ScHgGaAl (No. 47)
functional: DFT (r2SCAN)
lowest optical phonon at the zone centre (negative if imaginary): 83.53 cm⁻¹

single-layer phosphorene in contact with Sc(10-10)
functional: r2SCAN+rVV10
remark: the sheet didn't stay whole
unrelaxed work of separation: 5.56 J/m²
spacing: 1.38 Å
work function of the contact: 3.68 eV
change of vacuum level on adding the sheet: 1.11 eV

Ru2Co (No. 194), in the unit cell of Fe2Co
functional: DFT (r2SCAN)
remark: doubtful
lowest optical phonon at the zone centre (negative if imaginary): 129.3 cm⁻¹

Ta2Al (I41/amd)
functional: DFT (r2SCAN)
lattice constant a: 3.975 Å
lattice constant c: 26.01 Å

monoclinic hafnium oxide (No. 14), silicon at an interstitial site
functional: hybrid DFT (HSE06)
remark: further charges may be stable
transition level above valence band (+4/+2): 3.24 eV
transition level below conduction band (+4/+2): 2.48 eV
transition level above valence band (+2/0): 4.67 eV
transition level below conduction band (+2/0): 1.05 eV

a-Si70B13C17 (density 2.314 g/cm³)
functional: r2SCAN+rVV10
remark: a learned potential made the glass; this method failed its lab check; its conductivities tend to be low
Allen-Feldman thermal conductivity at 300 K: 0.766 W/(m K)
thermal diffusivity at 300 K: 0.424 mm²/s

rubidium tellurite (Rb2TeO3) (No. 150), ε_biax = -1.5% in the (0001) plane
functional: hybrid DFT (HSE06)
lowest optical phonon at the zone centre (negative if imaginary): 55.89 cm⁻¹

Hg5O4Br2 (No. 72), aluminum substitutional on mercury (site 1 of 3), site fraction 1/20
functional: DFT (PBEsol)
theoretical gap between filled and empty levels: 0.000 eV

BaRhIrB2 (I-4m2)
functional: DFT (r2SCAN)
interband ε2 (0.5 eV): 40
interband ε2 (0.75 eV): 18
interband ε2 (1 eV): 14
interband ε2 (1.25 eV): 11
interband ε2 (1.5 eV): 11
interband ε2 (2 eV): 9.7

Li3Sc3Ag3AlGa2 (No. 44)
functional: rev-vdW-DF2
remark: doubtful: it includes the strain energy of another functional's geometry
formation energy: -0.4 eV/atom

RbDyO2 (No. 166), zirconium substitutional on dysprosium
functional: r2SCAN with HSE06 band edges
remark: further charges may be stable
emission width at 300 K (hole capture at charge 0): 0.62 eV

Hg5Te4S (No. 160)
functional: r2SCAN+rVV10
formation energy: -0.1 eV/atom

Pd5Au2Cu (I4/mmm)
functional: HSE12
volume: 15 Å³/atom

TaWAs2 (No. 187)
functional: r2SCAN+rVV10
magnetic moment: 0.0 μB/atom

MgRhPtSn (No. 119)
functional: DFT (r2SCAN)
mean Bader basin volume (Mg): 5.2 Å³
mean Bader basin volume (Rh): 19.7 Å³
mean Bader basin volume (Pt): 22.9 Å³
mean Bader basin volume (Sn): 16.7 Å³

CsCaSmCl6 (No. 163)
functional: r2SCAN+rVV10
electron effective mass: 9.40 m_e